Calculated properties

## PtS (P42/m)
r²SCAN results
lattice thermal conductivity in its best direction at 300 K by the Boltzmann equation in r2SCAN: 33.16 W/(m K)